Formula  Symmetry  Theory  Result
B1 MgS  -  r2SCAN+D4  unit-cell volume (8 atoms) 139.3 Å³; volume per atom 17.41 Å³
GeTe  Cmc2<sub>1</sub>  r2SCAN+rVV10  unit-cell volume 213.7 Å³; number of atoms in the cell 8; volume per atom 26.71 Å³
Fe<sub>2</sub>CoGeTe<sub>2</sub>  R3m  r²SCAN  unit-cell volume (hexagonal axes, 18 atoms) 368.8 Å³; volume per atom 20.49 Å³
Sn<sub>2</sub>FeRb<sub>3</sub>O<sub>7</sub>  C2/c  PBE+U  unit-cell volume (52 atoms) 1138 Å³; volume per atom 21.89 Å³
Sn<sub>3</sub>CdPb<sub>2</sub>S<sub>6</sub>  C2/m  optB88-vdW  unit-cell volume 625.4 Å³; number of formula units Z 2
Ca3SnTa4O14  R-3m  SevenNet-0 (machine-learned potential)  unit-cell volume (hexagonal axes, 66 atoms) 890.6 Å³
SnNb<sub>2</sub>Pb<sub>3</sub>O<sub>9</sub>  Pm  r²SCAN  unit-cell volume 234.3 Å³; number of formula units Z 1; volume per atom 15.62 Å³
NbBiCa<sub>2</sub>O<sub>6</sub>  R3  r²SCAN  unit-cell volume (hexagonal axes) 420.0 Å³; number of formula units Z 3
Al<sub>2</sub>NiPt  Fm-3m  HSE06  unit-cell volume (16 atoms) 210.4 Å³
SnRb<sub>3</sub>F<sub>5</sub>  I4cm  PBE  unit-cell volume (36 atoms) 838.4 Å³
In2Sb2TeSe5  Pm  BEEF-vdW  unit-cell volume 303.4 Å³; number of formula units Z 1
wurtzite GaAs  P6<sub>3</sub>mc  PET-OMAD-S (machine-learned potential)  unit-cell volume 90.87 Å³; number of atoms in the cell 4; volume per atom 22.72 Å³
RuZr  Cmcm  r²SCAN  unit-cell volume 281.9 Å³; number of atoms in the cell 16; volume per atom 17.62 Å³
Al<sub>17</sub>CoZr<sub>36</sub>C<sub>18</sub>  Amm2  r²SCAN  unit-cell volume 2497 Å³; number of formula units Z 2; volume per atom 17.34 Å³
TeMoN<sub>3</sub>F<sub>3</sub>  Cm  PBE  unit-cell volume (Z = 2) 412.9 Å³
CaIn2Zn2  Fmmm  LDA  unit-cell volume (Z = 4) 419.8 Å³; volume per atom 20.99 Å³